Within r²SCAN + spin-orbit coupling, valence-band holes in RbCaBr3 (Pnma) is found to have a Seebeck coefficient at 900 K (doping 1e+18 per cm³) of 812 μV/K, a Seebeck coefficient at 900 K (doping 1e+19 per cm³) of 614 μV/K, a Seebeck coefficient at 900 K (doping 1e+20 per cm³) of 416 μV/K and a Seebeck coefficient at 900 K (doping 1e+21 per cm³) of 223 μV/K.